{"formula": "YNiAl", "sg": "P-62m, No. 189", "xc": "vdW-DF-cx", "unit cell volume [Å³]": 159.7, "number of formula units Z": 3, "volume per atom [Å³]": 17.74}
{"formula": "CdPbS2", "sg": "P4/mmm", "xc": "PBE", "unit cell volume (Z = 1) [Å³]": 96.23, "volume per atom [Å³]": 24.06}
{"formula": "Zr3PbO8", "sg": "C222, No. 21", "xc": "r2SCAN", "unit cell volume [Å³]": 355.0, "number of atoms in the cell": 24}
{"formula": "lithium bismuthate (LiBiO3)", "sg": "C2/c, No. 15", "xc": "PBE", "unit-cell volume (Z = 8) [Å³]": 569.8}
{"formula": "Cs2CuInCl6", "sg": "R-3m, No. 166", "xc": "r2SCAN+rVV10", "volume of the conventional unit cell (hexagonal axes) [Å³]": 1616, "number of atoms in the cell": 60}
{"formula": "1T-zirconium(IV) sulfide", "xc": "optB88-vdW", "conventional cell volume (3 atoms) [Å³]": 68.70}
{"formula": "Ta6Al7", "sg": "R-3m, No. 166", "xc": "optPBE-vdW", "cell volume (hexagonal axes, Z = 3) [Å³]": 639.4}
{"formula": "Mg2Y2Pt3", "sg": "R-3m, No. 166", "xc": "PBEsol", "volume of the unit cell (hexagonal axes) [Å³]": 425.4, "number of atoms in the cell": 21, "volume per atom [Å³]": 20.26}